Calculated properties

| formula | space group | theory | result |
|---|---|---|---|
| C6H8N2O2Se | P2_1/c | HISS | calculated smallest direct gap 4.278 eV; hole mass (harmonic mean over directions) 4.584 m_e |
| BiSb2S5 | C2/m | r²SCAN+rVV10 | density 4.99 g/cm³; energy above competing phases 58 meV/atom; cohesive energy 3.22 eV/atom |
| TiCu2Au | Fm-3m | DFT (r2SCAN) | formation energy -0.19 eV/atom |
| ZrRu3Si2 | P6/mmm | DFT (PBEsol) | formation energy -0.58 eV/atom |